First-principles data

crystal & symmetry & case & theory & magnetic moment [Bohr magnetons per atom] \\
\hline
Bi$_{6}$Cu$_{5}$O$_{12}$ & P$\bar{1}$ & - & GGA-PBEsol & 0.00 \\
Ti5Cr & Cmmm & - & r²SCAN & 0.00 \\
Ga$_{2}$La$_{2}$Se & R$\bar{3}$m & - & r2SCAN+D4 & 0.00 \\
F$_{6}$MnPb & R$\bar{3}$m & - & r2SCAN+rVV10 & 0.38 \\
Bi$_{3}$O$_{2}$Te$_{3}$ & I4/mmm & - & r2SCAN+rVV10 & 0.00 \\
CoO$_{9}$Sr$_{3}$Ti$_{2}$ & P$\bar{3}$m1 & - & r2SCAN+U & 0.00 \\
Fe$_{2}$La$_{2}$O$_{3}$S$_{2}$ & I4/mmm & spins alternating (101) planes & r²SCAN & 0.00 \\
Co2CrTe6 & R3 & - & r²SCAN & 0.00 \\
NiPd$_{3}$Ru$_{4}$Si$_{4}$ & I$\bar{4}$2m & - & GGA-PBEsol & 0.10 \\
Sc4Mg3Pt & P4/mmm & - & r²SCAN & 0.00 \\
BiRh$_{6}$Sn$_{5}$ & P3 & - & r²SCAN & 0.00 \\
As$_{2}$S$_{3}$ & Pnma & - & HSE06+D3 & 0.00 \\